Calculated properties

We ran r2SCAN+U on trigonal YInMo2O8 in P-3m1, trigonal and found that its energy above the hull (EAH) is 161 meV atom⁻¹ and its ρ is 3.78 g cm⁻³.
We ran hybrid DFT (HSE06) on orthorhombic Rb2As3 in Fmmm, orthorhombic and found that its theoretical VBM–CBM gap is 0.9 eV.
When tetragonal K3AuBr2 in I4/mmm, tetragonal is calculated with r2SCAN+rVV10, the me* (∥ ab) is 0.38 mₑ.
We ran DFT (r2SCAN) on GeRuSe in Pmn21 (remark: signs depend on the cell's orientation) and found that its Pockels tensor component r33 is 3.81 pm/V, its Pockels tensor component r51 is 2.40 pm/V, its Pockels tensor component r13 is 1.75 pm/V, its Pockels tensor component r42 is 0.44 pm/V and its Pockels tensor component r23 is 0.39 pm/V.
We ran r2SCAN+rVV10 on monoclinic Ba3NCl3 in C2/m, monoclinic and found that its effective electron mass at 2° to the a* axis is 0.44 mₑ, its electron effective mass along a direction 2° from [001] is 0.49 mₑ and its me* along b is 0.52 mₑ.
When SrNiGa6 in P4/mmm is calculated with DFT (r2SCAN), the 11 component of the elastic stiffness tensor in Voigt notation is 138 GPa, the 12 component of the elastic stiffness tensor in Voigt notation is 32.4 GPa, the 13 component of the elastic stiffness tensor in Voigt notation is 50.5 GPa, the 33 component of the elastic stiffness tensor in Voigt notation is 143 GPa, the 44 component of the elastic stiffness tensor in Voigt notation is 36.5 GPa and the 66 component of the elastic stiffness tensor in Voigt notation is 36.9 GPa.
When tetragonal RbAgMgCl4 in I4mm, tetragonal is calculated with DFT-PBEsol, the lowest Γ-point phonon frequency excluding acoustic modes (imaginary reported as negative) is -78.05 cm^-1, the average high-frequency dielectric constant is 3.144, the static refractive index n(0) averaged over directions is 1.773 and the linear birefringence (e-ray index minus o-ray index) is 0.009.
We ran r2SCAN+rVV10 on amorphous In54Sn31Zr15 oxide (remark: a learned potential made the glass; this method failed its lab check; its conductivities tend to be low) and found that its Allen–Feldman κ at 600 K is 0.945 W/mK.
When TmMn6Ge6 in P6/mmm is calculated with DFT (r2SCAN), the main component Vzz of the EFG tensor at Mn is -4.40 ×10²¹ V/m², the EFG asymmetry parameter η at the Mn site is 0.71, the unsigned quadrupole coupling constant (QCC) of Mn is 35.1 MHz and the highest-frequency Mn NQR line is 9.74 MHz.
We ran DFT (r2SCAN) on hexagonal Ag5Al in P-62m, hexagonal and found that its Ag-4d N(EF) per eV per Ag atom is 0.039 and its Al-3p N(EF) per eV per Al atom is 0.46.
When monoclinic CsThSe2Cl in P21/m, monoclinic is calculated with r2SCAN+rVV10, the theoretical spin-orbit-corrected direct band-gap energy is 2.75 eV.
When tetragonal LaMoRuP2 in I-4m2, tetragonal is calculated with DFT (r2SCAN), the main component Vzz of the EFG tensor at La is -11.0 ×10²¹ V/m², the EFG asymmetry parameter η at the La site is 0.00, the unsigned quadrupole coupling constant (QCC) of La is 54.9 MHz, the highest-frequency La NQR line is 11.8 MHz, the main component Vzz of the EFG tensor at Mo is 9.73 ×10²¹ V/m² and the EFG asymmetry parameter η at the Mo site is 0.00.
We ran DFT (r2SCAN) on monoclinic bismuth sulfate in C2/c, monoclinic and found that its ΔEf is -1.5 eV/atom. When Bi2(SO4)3 (phase not stated) is measured, the formation enthalpy is -2544.3 kJ/mol, or -1.5512 eV/atom (298 K).
When trigonal YCrSeO6 in P-31c, trigonal is calculated with r2SCAN+U, the in-plane (ab) hole effective mass is 4.2 mₑ and the hole effective mass along [001] is 8.1 mₑ.
When tetragonal Mg2SnSiP4 in I-4, tetragonal is calculated with DFT (r2SCAN), the mean static relative permittivity εs is 10.5, the mean polar phonon frequency is 48 meV and the mean phonon frequency is 33 meV.
We ran r2SCAN+rVV10 on 3R-NbS2 in R3m and found that its 11 component of the elastic stiffness tensor in Voigt notation is 192 GPa, its 12 component of the elastic stiffness tensor in Voigt notation is 62.4 GPa, its 13 component of the elastic stiffness tensor in Voigt notation is 7.9 GPa, its 33 component of the elastic stiffness tensor in Voigt notation is 47.3 GPa, its 44 component of the elastic stiffness tensor in Voigt notation is 11.6 GPa and its 14 component of the elastic stiffness tensor in Voigt notation is 2.7 GPa.
When rhombohedral GeTe(11-20)/LiCl(100) is calculated with r2SCAN+rVV10, the work of separation is 0.23 J/m², the smallest cross-interface atomic separation is 3.32 Å and the interface dipole potential is 0.22 eV.
We ran r2SCAN+U on trigonal MnGeTeO6 in P312, trigonal and found that its bulk/shear modulus ratio is 2.10, its speed of sound (longitudinal) is 6.32 km/s, its transverse wave speed cT is 3.41 km/s, its vm is 3.81 km/s, its Debye temperature θD is 504 K and its minimum lattice thermal conductivity is 1.4 W/mK.
When SrAgF6 in P-1 is calculated with DFT (r2SCAN), the 24 component of the elastic stiffness tensor in Voigt notation is 9.0 GPa, the 25 component of the elastic stiffness tensor in Voigt notation is -0.9 GPa, the 26 component of the elastic stiffness tensor in Voigt notation is -9.1 GPa, the 34 component of the elastic stiffness tensor in Voigt notation is 13.1 GPa, the 35 component of the elastic stiffness tensor in Voigt notation is -4.8 GPa and the 36 component of the elastic stiffness tensor in Voigt notation is -6.1 GPa.
We ran DFT (r2SCAN) on monoclinic CaRhIrP2 in C2/m, monoclinic and found that its Im ε_inter at ħω = 0.5 eV is 29, its Im ε_inter at ħω = 0.75 eV is 27, its Im ε_inter at ħω = 1 eV is 19, its Im ε_inter at ħω = 1.25 eV is 17, its Im ε_inter at ħω = 1.5 eV is 16 and its Im ε_inter at ħω = 2 eV is 11.
When hexagonal SrPd6Ga4 in P-6m2, hexagonal is calculated with DFT (r2SCAN), the ΔEf is -0.7 eV/atom.
When orthorhombic BaLaMg4Pt2 in Amm2, orthorhombic is calculated with DFT (r2SCAN), the resistivity–mean free path product along the worst axis is 34.7 ×10⁻¹⁶ Ω m².
We ran hybrid DFT (HSE06) on the (210) surface of cubic Cs3SbS3 in P213, cubic (Cs termination above 2 S, from the bulk band edges) and found that its surface ionisation energy is 4.4 eV.
When tetragonal Nb5Pt4Zn in P4/mmm, tetragonal is calculated with DFT (r2SCAN), the mean atomic volume is 16 Å^3/atom.
We ran DFT (r2SCAN) on monoclinic Mg2AgInSe4 in Cm, monoclinic and found that its ΔEf is -1.0 eV/atom.
We ran DFT (r2SCAN) on monoclinic LaPtAuSn2 in P21/m, monoclinic and found that its mean La Bader volume is 23.6 Å3, its mean Pt Bader volume is 26.7 Å3, its mean Au Bader volume is 25.0 Å3 and its mean Sn Bader volume is 20.9 Å3.
When orthorhombic SrCu2SiSe4 in I222, orthorhombic is calculated with r2SCAN with spin–orbit coupling (remark: The undoped crystal's own electrons and holes change the coefficient by 10 μV/K or more up to 10¹⁸ per cm³ at 900 K, and the second set's often at heavier doping and lower temperature too. Those values hang on the gap, and on giving electrons and holes the same relaxation time. r2SCAN usually makes a gap too narrow. HSE06 gives these bands a gap of 1.31 eV), the intrinsic S at T = 300 K (DOS scattering model) is -166 uV/K, the intrinsic S at T = 600 K (DOS scattering model) is -112 uV/K and the intrinsic S at T = 900 K (DOS scattering model) is -88 uV/K.
When monoclinic AgSr2Br5 in C2/c, monoclinic is calculated with M06-SX, the theoretical Eg^dir is 3.918 eV.
When Li on Hg's site in HgTe in P3221 is calculated with r2SCAN+rVV10 with HSE06 band edges (remark: further charges may be stable), the (1+/1-) transition level above the valence band is 0.06 eV and the (1+/1-) transition level below the conduction band is 0.89 eV.
When tetragonal Ba8As5S in I-4, tetragonal is calculated with r2SCAN+rVV10, the main component Vzz of the EFG tensor at S is 1.70 ×10²¹ V/m², the EFG asymmetry parameter η at the S site is 0.00, the unsigned quadrupole coupling constant (QCC) of S is 2.85 MHz and the highest-frequency S NQR line is 1.42 MHz.
When cubic CuNi5S8 in F-43m, cubic is calculated with DFT (r2SCAN), the Curie transition temperature is 249 K, the MFA critical temperature Tc is 310 K and the bandwidth of spin-wave excitations is 386 meV.
We ran DFT (r2SCAN) on rhombohedral magnesium hafnate in R3c, rhombohedral and found that its ΔEf is -3.5 eV/atom.